{"formula": "InVMoO7", "sg": "P63", "xc": "DFT-r2SCAN", "total spin moment [μB per formula unit]": 0.00}
{"formula": "VMoF6", "sg": "R-3", "xc": "PBEsol+SOC", "total spin moment [μB per formula unit]": 4.99}
{"formula": "Sr2ZnI6", "sg": "C2/m", "xc": "DFT-r2SCAN", "total spin moment [μB per formula unit]": 0.00}
{"formula": "K4Co3FeO8", "sg": "P1", "xc": "r²SCAN+U", "total spin moment [μB per formula unit]": 1.00}
{"formula": "Na10Cu5Ti4SnO20", "sg": "C2/m", "xc": "r²SCAN+U", "remark": "the magnetic order is undecided", "total spin moment [μB per formula unit]": 5.00}
{"formula": "FeGaAl2", "sg": "P42/mnm", "xc": "DFT-PBE", "total spin moment [μB per formula unit]": 0.00}
{"formula": "Zr2Cu3Al", "sg": "P63/mmc", "xc": "DFT-r2SCAN", "total spin moment [μB per formula unit]": 2.34}
{"formula": "L12 Fe3Al", "xc": "DFT-PBE", "total spin moment [μB per formula unit]": 6.91}
{"formula": "FeCrSiGe", "sg": "P21", "xc": "DFT-r2SCAN", "remark": "another spin order may be lower", "total spin moment [μB per formula unit]": 3.41}
{"formula": "ScFe2Sn", "sg": "I4/mmm", "xc": "DFT-r2SCAN", "total spin moment [μB per formula unit]": 0.00}
{"formula": "K2Sc2Bi2S", "sg": "I4/mmm", "xc": "r²SCAN+rVV10", "total spin moment [μB per formula unit]": 0.00}
{"formula": "Na2ZrO3", "sg": "C2/c", "xc": "r²SCAN+rVV10", "total spin moment [μB per formula unit]": 0.00}
{"formula": "Ti2O3", "sg": "C2/c", "xc": "r²SCAN+U", "remark": "the magnetic order is undecided", "total spin moment [μB per formula unit]": 0.00}
{"formula": "Fe3CoB3", "sg": "Pnma", "xc": "DFT-r2SCAN", "total spin moment [μB per formula unit]": 8.08}
{"formula": "MoReS4", "sg": "P-6m2", "xc": "r²SCAN+rVV10", "remark": "another spin order may be lower", "total spin moment [μB per formula unit]": 0.84}
{"formula": "Sc2GaTe", "sg": "Cmcm", "xc": "DFT-HSE06", "total spin moment [μB per formula unit]": 0.00}